NiPd₃Sb₂ (Cmc2₁) was studied in r²SCAN, where its spectral width of the hyperbolic regime equals 0.00 eV and its ⟨ε_2^inter⟩ (800–2500 nm) equals 44.

ordered ZnGa₁.₅Al₃.₅ (P2/m) was studied in r²SCAN, where its Fermi-level DOS projected onto Zn 3d orbitals (per eV per Zn atom) equals 0.012, its Fermi-level DOS projected onto Ga 4s orbitals (per eV per Ga atom) equals 0.11, its Fermi-level DOS projected onto Ga 4p orbitals (per eV per Ga atom) equals 0.26 and its Fermi-level DOS projected onto Al 3p orbitals (per eV per Al atom) equals 0.23.